Simulation summary

With PBEsol, we obtain for wurtzite LaN (space group P63mc) a unit-cell volume (4 atoms) of 85.34 Å³.